{"compound": "Rb2MgZr2Se6", "space_group": "C2/m", "method": "r2SCAN+rVV10", "average atomic basin volume of rubidium from Bader analysis [Å^3]": 28.4, "average atomic basin volume of magnesium from Bader analysis [Å^3]": 6.1, "average atomic basin volume of zirconium from Bader analysis [Å^3]": 13.4, "average atomic basin volume of selenium from Bader analysis [Å^3]": 36.4}
{"compound": "Ba2AuSi3", "space_group": "Fddd", "method": "r²SCAN", "average atomic basin volume of barium from Bader analysis [Å^3]": 27.4, "average atomic basin volume of gold from Bader analysis [Å^3]": 29.7, "average atomic basin volume of silicon from Bader analysis [Å^3]": 24.3}
{"compound": "Sr2Pt5Si3", "space_group": "Ibam", "method": "r²SCAN", "average atomic basin volume of strontium from Bader analysis [Å^3]": 16.8, "average atomic basin volume of platinum from Bader analysis [Å^3]": 24.1, "average atomic basin volume of silicon from Bader analysis [Å^3]": 11.5}
{"compound": "C11H14BCoF4", "space_group": "Cc", "method": "r2SCAN+rVV10", "average atomic basin volume of cobalt from Bader analysis [Å^3]": 9.4, "average atomic basin volume of boron from Bader analysis [Å^3]": 1.0, "average atomic basin volume of carbon from Bader analysis [Å^3]": 10.7, "average atomic basin volume of hydrogen from Bader analysis [Å^3]": 6.0, "average atomic basin volume of fluorine from Bader analysis [Å^3]": 15.8}
{"compound": "NbPt9In2", "space_group": "P4/mmm", "method": "r²SCAN", "average atomic basin volume of niobium from Bader analysis [Å^3]": 11.4, "average atomic basin volume of platinum from Bader analysis [Å^3]": 17.2, "average atomic basin volume of indium from Bader analysis [Å^3]": 13.0}
{"compound": "FeRu2O6", "space_group": "P42/mnm", "method": "r2SCAN+U", "average atomic basin volume of iron from Bader analysis [Å^3]": 7.6, "average atomic basin volume of ruthenium from Bader analysis [Å^3]": 10.2, "average atomic basin volume of oxygen from Bader analysis [Å^3]": 11.1}
{"compound": "CaIrZnSn", "space_group": "Cmc21", "method": "r²SCAN", "average atomic basin volume of calcium from Bader analysis [Å^3]": 13.7, "average atomic basin volume of iridium from Bader analysis [Å^3]": 26.4, "average atomic basin volume of zinc from Bader analysis [Å^3]": 16.8, "average atomic basin volume of tin from Bader analysis [Å^3]": 24.9}
{"compound": "CoNiCu2", "space_group": "R3m", "method": "r²SCAN", "average atomic basin volume of cobalt from Bader analysis [Å^3]": 10.9, "average atomic basin volume of nickel from Bader analysis [Å^3]": 11.0, "average atomic basin volume of copper from Bader analysis [Å^3]": 11.1}
{"compound": "Au2HfTe3", "space_group": "P21/m", "method": "r2SCAN+rVV10", "average atomic basin volume of gold from Bader analysis [Å^3]": 22.8, "average atomic basin volume of hafnium from Bader analysis [Å^3]": 14.4, "average atomic basin volume of tellurium from Bader analysis [Å^3]": 34.6}
{"compound": "palladium ditelluride (PdTe2)", "space_group": "Pa-3", "method": "r²SCAN", "average atomic basin volume of palladium from Bader analysis [Å^3]": 18.7, "average atomic basin volume of tellurium from Bader analysis [Å^3]": 27.7}
{"compound": "Zr6Pt7Al16", "space_group": "Fm-3m", "method": "r²SCAN", "average atomic basin volume of zirconium from Bader analysis [Å^3]": 16.3, "average atomic basin volume of platinum from Bader analysis [Å^3]": 34.9, "average atomic basin volume of aluminum from Bader analysis [Å^3]": 8.1}
{"compound": "Sc3IrPd2", "space_group": "P4/mmm", "method": "r²SCAN", "average atomic basin volume of scandium from Bader analysis [Å^3]": 10.4, "average atomic basin volume of iridium from Bader analysis [Å^3]": 25.3, "average atomic basin volume of palladium from Bader analysis [Å^3]": 24.0}